DFT results

With r2SCAN meta-GGA, we obtain for La$_{2}$CuAuAl$_{6}$ [No. 99] a R at λ = 450 nm of 55 %, a R at λ = 550 nm of 57 %, a R at λ = 633 nm of 59 % and a R at λ = 650 nm of 60 %. Calculations on ScHfGa4 [Immm] with r2SCAN meta-GGA yield a R at λ = 450 nm of 55 %, a R at λ = 550 nm of 51 %, a R at λ = 633 nm of 53 % and a R at λ = 650 nm of 53 %. Calculations on Ca2Au6Al3 [R-3c] with r2SCAN meta-GGA yield a R at λ = 450 nm of 53 %, a R at λ = 550 nm of 60 %, a R at λ = 633 nm of 64 % and a R at λ = 650 nm of 65 %. Calculations on BaYPd$_{2}$Al$_{4}$ [No. 38] with r2SCAN meta-GGA yield a R at λ = 450 nm of 47 %, a R at λ = 550 nm of 53 %, a R at λ = 633 nm of 52 % and a R at λ = 650 nm of 51 %. Calculations on Mg2ZnGa5 [Pbam] with r2SCAN meta-GGA yield a R at λ = 450 nm of 86 %, a R at λ = 550 nm of 88 %, a R at λ = 633 nm of 90 % and a R at λ = 650 nm of 90 %. With r2SCAN meta-GGA, we obtain for SrAg$_{6}$In$_{2}$ [No. 123] a R at λ = 450 nm of 71 %, a R at λ = 550 nm of 74 %, a R at λ = 633 nm of 76 % and a R at λ = 650 nm of 76 %. Calculations on Ta$_{4}$AlC$_{2}$S [No. 187] with r2SCAN meta-GGA yield a R at λ = 450 nm of 44 %, a R at λ = 550 nm of 50 %, a R at λ = 633 nm of 57 % and a R at λ = 650 nm of 57 %. Calculations on NiV$_{2}$S$_{6}$ [No. 12] with r2SCAN+rVV10 yield a R at λ = 450 nm of 39 %, a R at λ = 550 nm of 39 %, a R at λ = 633 nm of 40 % and a R at λ = 650 nm of 40 %. With r2SCAN meta-GGA, we obtain for Zr$_{5}$Ga$_{2}$Sb$_{2}$ [No. 64] a R at λ = 450 nm of 41 %, a R at λ = 550 nm of 45 %, a R at λ = 633 nm of 46 % and a R at λ = 650 nm of 47 %. Calculations on HoNiGa$_{4}$ [No. 63] with r2SCAN meta-GGA yield a R at λ = 450 nm of 60 %, a R at λ = 550 nm of 60 %, a R at λ = 633 nm of 61 % and a R at λ = 650 nm of 62 %. Calculations on Hf$_{5}$Sn$_{2}$ [No. 63] with r2SCAN meta-GGA yield a R at λ = 450 nm of 47 %, a R at λ = 550 nm of 51 %, a R at λ = 633 nm of 52 % and a R at λ = 650 nm of 53 %. With r2SCAN meta-GGA, we obtain for MgPd$_{8}$Sb$_{2}$ [No. 71] a R at λ = 450 nm of 55 %, a R at λ = 550 nm of 60 %, a R at λ = 633 nm of 62 % and a R at λ = 650 nm of 62 %. With r2SCAN meta-GGA, we obtain for ScHfRuRh [No. 99] a R at λ = 450 nm of 38 %, a R at λ = 550 nm of 44 %, a R at λ = 633 nm of 52 % and a R at λ = 650 nm of 54 %. With r2SCAN meta-GGA, we obtain for La$_{6}$CoRh [No. 148] a R at λ = 450 nm of 57 %, a R at λ = 550 nm of 58 %, a R at λ = 633 nm of 60 % and a R at λ = 650 nm of 61 %. Calculations on Cs$_{2}$NaAu$_{2}$ [No. 15] with r2SCAN meta-GGA yield a R at λ = 450 nm of 24 %, a R at λ = 550 nm of 22 %, a R at λ = 633 nm of 28 % and a R at λ = 650 nm of 29 %. Calculations on Sb$_{2}$AsP [No. 6] with r2SCAN+rVV10 yield a R at λ = 450 nm of 69 %, a R at λ = 550 nm of 63 %, a R at λ = 633 nm of 63 % and a R at λ = 650 nm of 63 %. With r2SCAN meta-GGA, we obtain for Ca$_{2}$Ir$_{2}$Al [No. 15] a R at λ = 450 nm of 44 %, a R at λ = 550 nm of 44 %, a R at λ = 633 nm of 46 % and a R at λ = 650 nm of 46 %. Calculations on Y$_{3}$Ir$_{2}$AuIn$_{3}$ [No. 189] with r2SCAN meta-GGA yield a R at λ = 450 nm of 51 %, a R at λ = 550 nm of 51 %, a R at λ = 633 nm of 50 % and a R at λ = 650 nm of 51 %. With r2SCAN meta-GGA, we obtain for ScFe6Ge6 [P6/mmm] a R at λ = 450 nm of 45 %, a R at λ = 550 nm of 52 %, a R at λ = 633 nm of 53 % and a R at λ = 650 nm of 53 %. With r2SCAN meta-GGA, we obtain for La2Pd9Ag [P4/mmm] a R at λ = 450 nm of 49 %, a R at λ = 550 nm of 46 %, a R at λ = 633 nm of 46 % and a R at λ = 650 nm of 46 %. With r2SCAN meta-GGA, we obtain for YRuPtGe$_{2}$ [No. 119] a R at λ = 450 nm of 40 %, a R at λ = 550 nm of 43 %, a R at λ = 633 nm of 54 % and a R at λ = 650 nm of 54 %. With r2SCAN meta-GGA, we obtain for Zr6CuSn2 [P-62m] a R at λ = 450 nm of 41 %, a R at λ = 550 nm of 54 %, a R at λ = 633 nm of 53 % and a R at λ = 650 nm of 52 %. With r2SCAN meta-GGA, we obtain for Ca$_{3}$Mg$_{2}$Pt$_{3}$In [No. 38] a R at λ = 450 nm of 45 %, a R at λ = 550 nm of 65 %, a R at λ = 633 nm of 63 % and a R at λ = 650 nm of 62 %. Calculations on NaCuTiSeS$_{2}$ [No. 63] with r2SCAN meta-GGA yield a R at λ = 450 nm of 21 %, a R at λ = 550 nm of 39 %, a R at λ = 633 nm of 42 % and a R at λ = 650 nm of 41 %.